Computed values

| crystal | symmetry | theory | result |
|---|---|---|---|
| Sr4Te3 | R-3m | r2SCAN | volume of the conventional unit cell (hexagonal axes) 871.0 Å³; number of atoms in the cell 21; volume per atom 41.48 Å³ |
| Ba-Au-Sn compound BaAuSn3 | I4mm | r2SCAN | cell volume V (Z = 2) 285.9 Å³ |
| Ba4PoI4 | C2/m | PBEsol | conventional cell volume 805.0 Å³; number of atoms in the cell 18 |
| Hf-Pd-Au compound Hf2PdAu3 | P4mm | HSE06 | unit cell volume (Z = 1) 107.8 Å³ |
| tantalum vanadium oxide TaVO5 | Pm | PBE | volume of the conventional unit cell 90.31 Å³; number of atoms in the cell 7 |
| MgCu2SiS4 | Pmn21 | r2SCAN | unit cell volume 298.1 Å³; number of formula units Z 2; volume per atom 18.63 Å³ |
| Sn3Pd2RhY2La | Amm2 | PET-OMat-S (machine-learned potential) | unit-cell volume 405.1 Å³; number of formula units Z 2 |
| scandium gallium nitride ScGa4N5 | I-4m2 | LDA | unit cell volume (20 atoms) 232.6 Å³; volume per atom 11.63 Å³ |
| BiMg4PN6 | Cm | r2SCAN | cell volume (Z = 2) 302.9 Å³; volume per atom 12.62 Å³ |
| Ag-Ga-Al compound Ag2Ga3Al3 | R32 | PET-OMAD-S (machine-learned potential) | conventional cell volume (hexagonal axes) 406.0 Å³; number of atoms in the cell 24 |
| Mg-Zr-Zn compound MgZrZn2 | P4/mmm | PET-MAD-S 1.6 (machine-learned potential) | unit cell volume 71.82 Å³; number of formula units Z 1 |
| BaN3Cl | P21/m | HSE06 | conventional cell volume 197.1 Å³; number of atoms in the cell 10 |
| Nb6AlSb | Pm-3 | PBE | volume of the conventional unit cell (Z = 1) 144.5 Å³; volume per atom 18.06 Å³ |
| Ge2SnSiO8 | P1 | PBEsol | volume of the unit cell 205.7 Å³; number of atoms in the cell 12 |
| gallium sulfide Ga2S3 | R-3c | PBEsol | volume of the conventional unit cell (hexagonal axes, Z = 6) 538.6 Å³ |
| Ru2WO6 | Pbcn | r2SCAN | unit cell volume 377.3 Å³; number of atoms in the cell 36 |
| LaHO2 | P21/m | r2SCAN | unit cell volume 107.0 Å³; number of atoms in the cell 8; volume per atom 13.38 Å³ |
| Os4NiWSc2B2 | P4/mbm | PBEsol | cell volume V 260.0 Å³; number of formula units Z 2 |
| cesium iron oxide CsFeO2 | P21 | r2SCAN+U | volume of the conventional unit cell (Z = 6) 487.4 Å³; volume per atom 20.31 Å³ |
| Sc2CoIO8 | Cmmm | r2SCAN | unit cell volume 273.8 Å³; number of formula units Z 2 |
| Fe-Co-Pd compound Fe3Co2Pd | P-3m1 | PBE | volume of the unit cell (6 atoms) 74.48 Å³ |
| barium yttrium niobium oxide Ba2YNbO6 | Fm-3m | PBEsol | unit cell volume (Z = 4) 595.9 Å³ |
| copper nickel germanide CuNiGe4 | R-3m | LDA | volume of the conventional unit cell (hexagonal axes) 279.1 Å³; number of atoms in the cell 18 |
| Ca2La7 | P-31m | r2SCAN | unit cell volume (Z = 1) 359.6 Å³ |